| crystal | space group | case | measured | theory | result |
|---|---|---|---|---|---|
| MnPS3 | C2/m | - | band gap = 3.0 eV (monoclinic) | GW (G₀W₀@r2SCAN) | calculated bandgap 3.12 eV |
| Pb4SSe2Te | R3m | -1.5% biaxial strain in the (11-20) plane | - | r2SCAN | calculated smallest valence-to-conduction band gap at the same k-point 0.693 eV |
| Fr2MnBr4 | P21/m | - | - | r2SCAN+U+rVV10 | magnetic moment 0.00 μB per atom |
| YAu8Al4 | I4/mmm | - | - | r2SCAN | unscreened plasma frequency 5.09 eV; square root of the mean-square Fermi velocity 7.00 ×10⁵ m/s; figure of merit ρ_0λ 14.3 ×10⁻¹⁶ Ω m²; minimum plasma frequency 4.62 eV; ω_p,max 5.92 eV; best-axis ρλ 11.1 ×10⁻¹⁶ Ω m² |
| CuGa5S8 | P-42m | at 600 K | - | r2SCAN | median MFP of heat-carrying phonons 63 nm; median group velocity of heat-carrying phonons 2.6 km s⁻¹; τ_median of heat-conducting phonons 24 ps |
| Ba3CaS4 | Cmmm | - | - | r2SCAN+rVV10 | ΔE_f -2.40 eV/atom |
| SrCaZrPbO6 | R3 | -1.6% uniaxial strain along [1-100] | - | HSEsol+SOC | calculated smallest valence-to-conduction band gap at the same k-point 4.076 eV |
| Li2Pr2Ge3 | Cmcm | - | - | r2SCAN | C11 130 GPa; C12 29.4 GPa; C13 45.1 GPa; C22 148 GPa; C23 27.5 GPa; C33 108 GPa |
| Li2Pb3HfS6 | C2/m | - | - | r2SCAN | cell volume per atom 22.6 Å³ per atom |
| Ti2Pt3Cu3 | R32 | - | - | r2SCAN | average Bader charge of Ti 1.58 e; average Bader charge of Pt -1.06 e; average Bader charge of Cu 0.01 e |
| CuGa2Se4 | P-42m | - | - | r2SCAN | cell volume per atom 23.4 Å³ per atom |
| film of PdSi (011) on cubic CdS (110) | - | - | - | r2SCAN+rVV10 | shortest interatomic distance across the interface 2.14 Å; interface dipole Δ 0.06 eV |